DFT results

hybrid DFT (HSE06) predicts that S on O's site next to S on O's site in wurtzite ZnO (P63mc) has a net spin moment (charge +2) of 0 μB and a net spin moment (charge 0) of 0 μB.